DFT results

r2SCAN predicts that GaSn₂TaO₆ (gallium tin tantalum oxide) (R3) has a net magnetic moment of 0.00 μB/formula unit.
r2SCAN gives ThRu2B2 (Fddd) a net magnetic moment of 0.00 μB/formula unit.
PBEsol gives intermetallic Co₃CuAl₂ (P3m1) (remark: doubtful; another spin order may be lower) a net magnetic moment of 3.63 μB/formula unit.
PBE predicts that EuSrSe₂ (europium strontium selenide) (P4/mmm) (remark: another spin order may be lower) has a net magnetic moment of 7.00 μB/formula unit.
r2SCAN+U predicts that Sr₂GaCrO₆ (strontium gallium chromium oxide) (Fm3̄m) has a net magnetic moment of 1.0 μB/formula unit.
PBEsol gives EuRu₂SiP (I4mm) (remark: another spin order may be lower) a net magnetic moment of 6.71 μB/formula unit.
r2SCAN gives Zr2AgIn (I4/mmm) (remark: the magnetic order is undecided) a net magnetic moment of 0.00 μB/formula unit.
PBE+U predicts that intermetallic GdRh₃Pd₂ (P6₃22) (remark: another spin order may be lower) has a net magnetic moment of 6.86 μB/formula unit.
r2SCAN gives intermetallic SrCu₂Ga (Fm3̄m) a net magnetic moment of 0.00 μB/formula unit.
r2SCAN predicts that CuScAs2O7 (C2) has a net magnetic moment of 0.00 μB/formula unit.
r2SCAN predicts that intermetallic TiVTc₂ (Fm3̄m) has a net magnetic moment of 0.00 μB/formula unit.
WC gives intermetallic FeCo₂Pd (P4/mmm) a net magnetic moment of 6.40 μB/formula unit.